## Ag2VI3O11 [Pbca], based on the r²SCAN-rVV10 crystal structure
G0W0@r²SCAN results
calculated smallest direct gap: 2.45 eV